formula; functional; result
hexagonal La(0001)/AlAs(110); r2SCAN+rVV10; "shortest film–substrate distance 2.99 Å; interface dipole barrier -1.04 eV"
HoRh(111)/SnF4(001); r2SCAN+rVV10; shortest film–substrate distance 2.10 Å
AuSn(0001)/BiI3(0001); r2SCAN+rVV10; shortest film–substrate distance 2.76 Å
LiPb(01-12)/As2Se3(010); r2SCAN+rVV10; "shortest film–substrate distance 2.53 Å; interface dipole barrier -0.69 eV"
Bi(0001)/Na2O(111); r2SCAN+rVV10; "shortest film–substrate distance 3.14 Å; interface dipole barrier 1.09 eV"
Rh2P(110)/cubic GaN(110); r2SCAN+rVV10; "shortest film–substrate distance 1.71 Å; interface dipole barrier 0.00 eV"
IrO2(100)/CaI2(0001); r2SCAN+rVV10; "shortest film–substrate distance 3.14 Å; interface dipole barrier 0.331 eV"
Hf3Al3C5(0001)/cubic CdS(110); r2SCAN+rVV10; "shortest film–substrate distance 2.30 Å; interface dipole barrier -1.88 eV"
Pm-3m YMg(111) on Pnma YAlO3(110), fit 3; r2SCAN+rVV10; "shortest film–substrate distance 2.00 Å; interface dipole barrier 0.581 eV"
Sb(0001)/NiPS3(001); r2SCAN+rVV10; "shortest film–substrate distance 3.54 Å; interface dipole barrier -0.457 eV"
Zr3AlN(010)/NbAs(001); r2SCAN+rVV10; shortest film–substrate distance 2.91 Å
I4/mcm Cr5B3(112) on P63/mmc Li3As(10-10), fit 2; r2SCAN+rVV10; "shortest film–substrate distance 2.17 Å; interface dipole barrier 1.66 eV"
ScRh3(110)/rhombohedral LaAlO3(10-14); r2SCAN+rVV10; "shortest film–substrate distance 1.99 Å; interface dipole barrier 0.02 eV"
Fd-3m CoCr2O4(100) on P4/nmm BiOI(001); r2SCAN+rVV10; shortest film–substrate distance 2.82 Å
Pd7Se2(001)/ZnO(11-20); r2SCAN+rVV10; "shortest film–substrate distance 2.08 Å; interface dipole barrier -0.260 eV"
GaSb(100)/Si(100); r2SCAN+rVV10; shortest film–substrate distance 2.44 Å
Pd(111)/Li3As(0001); r2SCAN+rVV10; "shortest film–substrate distance 2.26 Å; interface dipole barrier 2.88 eV"
P-3m1 ZrTe2(0001) on P3121 Te(10-10); r2SCAN+rVV10; "shortest film–substrate distance 3.52 Å; interface dipole barrier 0.17 eV"
YB4(100)/PbBi2S4(100); r2SCAN+rVV10; shortest film–substrate distance 1.82 Å
MoP2(010)/NiF2(110); r2SCAN+rVV10; "shortest film–substrate distance 2.80 Å; interface dipole barrier -0.633 eV"
Tm(0001)/SrS(100); r2SCAN+rVV10; "shortest film–substrate distance 2.74 Å; interface dipole barrier 1.39 eV"
In(001)/PbPo(100); r2SCAN+rVV10; "shortest film–substrate distance 3.35 Å; interface dipole barrier 0.0909 eV"
YAg(110)/PbS(110); r2SCAN+rVV10; shortest film–substrate distance 2.61 Å
PdTe2(0001)/CuInO2(11-20); r2SCAN+rVV10; "shortest film–substrate distance 2.68 Å; interface dipole barrier 0.49 eV"